Ti₆Ag₃Au₅ intermetallic in Amm2, orthorhombic / DFT (r2SCAN) (remark: doubtful: the cells may be in different spin or electronic states, so their differences needn't come from the stated change; another spin order may be lower) / net magnetic moment 1.31 μB/formula unit
niobium nitride Nb₇N₉ in P3₁21, trigonal / DFT (r2SCAN) / magnetic moment 0.00 μB per formula unit
LaNiGe₂Si in Imm2, orthorhombic / DFT (r2SCAN) / total spin moment 0.00 μB/formula unit
platinum tin antimonide PtSnSb in P2₁3, cubic / DFT (r2SCAN) / magnetic moment 0.00 μB per formula unit
Th₃Pd₄ intermetallic in R-3, rhombohedral / DFT (r2SCAN) / net moment per formula unit 0.00 μB
WNBr₃ in P-42₁m, tetragonal / r²SCAN+rVV10 / net magnetic moment 0.00 μB/formula unit
BaCaSn₆ intermetallic in P4/mmm, tetragonal / DFT (LDA) / total magnetic moment 0.00 μB per formula unit
lithium chromium oxide LiCr₃O₈ in R3, rhombohedral / DFT (r2SCAN) (remark: the magnetic order is undecided) / magnetic moment 3.0 μB/formula unit